Computed values

At the DFT-LDA level, CuRb2Sc3O6 [#12] (remark: doubtful: it includes the strain energy of another functional's geometry) shows a mixing energy relative to ScCuO2 and ScRbO2 in the R-3m structure of 144.0 meV/atom.